DFT results

According to GGA-PBEsol, tetragonal GeSi (I4/mmm) has a volume of the conventional unit cell (4 atoms) of 69.40 Å³ and a volume per atom of 17.35 Å³.

According to GFN1-xTB (tight binding), monoclinic SnGe6C (Pm) has a volume of the conventional unit cell (Z = 1) of 174.6 Å³ and a volume per atom of 21.82 Å³.